First-principles data

Within r²SCAN, GeO8Ti3 [C222] is found to have a mean linear expansion coefficient α at 200 K of 3.4 ppm/°C, a mean linear expansion coefficient α at 300 K of 4.8 ppm/°C, a mean linear expansion coefficient α at 400 K of 5.6 ppm/°C, a mean linear expansion coefficient α at 500 K of 6.0 ppm/°C, a mean linear expansion coefficient α at 700 K of 6.5 ppm/°C and a mean linear expansion coefficient α at 1000 K of 6.8 ppm/°C.
C12H15N3O [P-1] was studied in r2SCAN with spin–orbit coupling, where its electronic band gap at the r2SCAN+SOC level equals 3.48 eV.